compound, space group, system, theory, remark, Seebeck coefficient at 600 K (doping 1e+18 per cm³) [μV/K], Seebeck coefficient at 600 K (doping 1e+19 per cm³) [μV/K], Seebeck coefficient at 600 K (doping 1e+20 per cm³) [μV/K], Seebeck coefficient at 600 K (doping 1e+21 per cm³) [μV/K]
DyTiO₃Cl, "C2/m, no. 12", p-type conduction, r2SCAN + SOC, -, 801, 602, 404, 206
CaCdSn, P-62m, electrons, r2SCAN + SOC, "The undoped crystal's own electrons and holes change the coefficient by 10 μV/K or more up to 10²⁰ per cm³ at 300 K, up to 10²¹ at 600 K and up to 10²¹ at 900 K, and the second set's often at heavier doping and lower temperature too. Those values hang on the overlap, and on giving electrons and holes the same relaxation time. r2SCAN can close a real gap. HSE06 gives these bands no gap", -79, -79, -83, -53